Task: estimate the r2SCAN+rVV10 result for the (001) face of Ag2WSe4 [I-42m].
Answer: surface electron affinity Eea calculated with a semilocal XC functional 4.31 eV and surface ionisation potential from a semi-local functional 5.39 eV